Al6GaAg5 (#12) was studied in DFT-r2SCAN, where its volume of the unit cell equals 396.7 Å³, its number of atoms in the cell equals 24 and its volume per atom equals 16.53 Å³.
PdAs2 (#15) was studied in PET-OMAD-S (machine-learned potential), where its volume of the unit cell (Z = 4) equals 234.9 Å³.
CuLi (#123) was studied in DFT-PBEsol, where its volume of the unit cell equals 24.66 Å³ and its number of atoms in the cell equals 2.
Within DFT-r2SCAN, Mg4Au2In (R-3m) is found to have a volume of the unit cell (hexagonal axes, Z = 3) of 424.8 Å³.
PdNaO2 (#12) was studied in DFT-r2SCAN, where its volume of the unit cell (Z = 2) equals 91.60 Å³ and its volume per atom equals 11.45 Å³.
SnCoSc (#62) was studied in DFT-r2SCAN, where its volume of the unit cell (Z = 4) equals 222.4 Å³ and its volume per atom equals 18.53 Å³.
Within SCAN, Al9WMo2 (#69) is found to have a volume of the unit cell of 711.0 Å³, a number of formula units Z of 4 and a volume per atom of 14.81 Å³.
Within DFT-r2SCAN, TmCaS2 (#227) is found to have a volume of the unit cell of 1353 Å³ and a number of formula units Z of 16.
BiNb2Na3O9 (#164) was studied in DFT-r2SCAN, where its volume of the unit cell equals 191.9 Å³ and its number of atoms in the cell equals 15.
SrPdZnAl2 (I4mm) was studied in r²SCAN-L, where its volume of the unit cell (10 atoms) equals 203.9 Å³ and its volume per atom equals 20.39 Å³.
Within DFT-r2SCAN, Bi2SnCu (#122) is found to have a volume of the unit cell of 520.4 Å³, a number of atoms in the cell of 16 and a volume per atom of 32.52 Å³.
CaLi2GeO4 (#121) was studied in DFT-HSE06, where its volume of the unit cell equals 174.1 Å³, its number of atoms in the cell equals 16 and its volume per atom equals 10.88 Å³.